PBEsol, harmonic run on hexagonal ScSb (P63/mmc), element: Sc finished: single-axis r.m.s. vibration amplitude of scandium at 298 K calculated with the PBEsol functional = 0.088 Å